Calculated properties

We ran r²SCAN on Y2FePt3Ge4 (P-4m2) and found that its field gradient Vzz (Y) is 3.86 ×10²¹ V/m², its field gradient's asymmetry (Y) is 0.20, its field gradient Vzz (Fe) is -2.98 ×10²¹ V/m² and its field gradient's asymmetry (Fe) is 0.59.